First-principles data

Crystal; Symmetry; Functional; Remark; Result
In3NAsSb; Cm, no. 8; DFT (PBEsol); -; "unit cell volume (24 atoms) 598.5 Å³; volume per atom 24.94 Å³"
Sn5Ge4Si3; Cm, no. 8; DFT (LDA); -; "cell volume 613.1 Å³; number of formula units Z 2"
In4PAs2Sb; R3m, no. 160; DFT (LDA); -; "cell volume (hexagonal axes) 681.6 Å³; number of formula units Z 3"
InGaAs2; P3m1; DFT (PBE); -; "volume of the unit cell (4 atoms) 106.8 Å³; volume per atom 26.71 Å³"
Ge2In2STe4; P-3m1, no. 164; rVV10; -; unit cell volume (Z = 1) 262.3 Å³
SnSTe; P3m1; DFT (LDA); -; "volume of the conventional unit cell 152.2 Å³; number of formula units Z 2"
Ga6P5Sb; Cm, no. 8; GFN1-xTB (tight binding); -; conventional cell volume (Z = 2) 586.3 Å³
ordered Ba0.5Sr0.5PdGa; P-3m1, no. 164; MACE-MPA-0 (machine-learned potential); -; "cell volume 158.9 Å³; number of atoms in the cell 6"
SmMn2Ge2; I4/mmm, no. 139; DFT (r2SCAN); doubtful; "volume of the unit cell 197.6 Å³; number of formula units Z 2; volume per atom 19.76 Å³"
PdPt5Ag2; Immm, no. 71; r2SCAN+D3(BJ)-ATM; -; volume of the unit cell (16 atoms) 247.4 Å³
Cs3Li3As2; R-3m, no. 166; SCAN+rVV10; -; "volume of the conventional unit cell (hexagonal axes) 799.5 Å³; number of formula units Z 3"
InGaN2; P3m1; DFT (PBEsol); -; unit-cell volume (4 atoms) 53.58 Å³
NaMnScO3; R3m, no. 160; r2SCAN+U; -; "unit cell volume (hexagonal axes) 218.0 Å³; number of formula units Z 3; volume per atom 12.11 Å³"
Mg2Sn2SiO8; C2/m, no. 12; PBEsol+D3(BJ); -; "conventional cell volume (26 atoms) 292.8 Å³; volume per atom 11.26 Å³"
Rb5IO6; C2/m; DFT (r2SCAN); -; "conventional cell volume 472.6 Å³; number of formula units Z 2"
Nb4Mo8Ir3Rh; Cm, no. 8; DFT (r2SCAN); -; "unit cell volume 507.6 Å³; number of atoms in the cell 32; volume per atom 15.86 Å³"
kagome Fe3Sn2; -; DFT (r2SCAN); -; "unit-cell volume (hexagonal axes, 30 atoms) 491.4 Å³; volume per atom 16.38 Å³"
CaMgSn2O6; R3; r2SCAN+rVV10; -; "cell volume V (hexagonal axes, 30 atoms) 357.3 Å³; volume per atom 11.91 Å³"
Bi2VSbO8; P-1, no. 2; SevenNet-0 (machine-learned potential); -; "cell volume V 161.1 Å³; number of atoms in the cell 12"
MgPd5Se; P4/mmm, no. 123; LAK; -; unit-cell volume (7 atoms) 120.2 Å³
Li2UO4 (lithium monouranate); Cmce, no. 64; DFT (r2SCAN); -; unit cell volume (Z = 4) 333.5 Å³
SnSi3; R3; GFN1-xTB (tight binding); -; "cell volume (hexagonal axes) 853.5 Å³; number of atoms in the cell 36"
La2S2Te; Immm, no. 71; DFT (PBEsol); -; "conventional cell volume 348.0 Å³; number of atoms in the cell 10"
L11 PtPd; -; DFT (PBEsol); -; volume of the unit cell (hexagonal axes, Z = 3) 88.47 Å³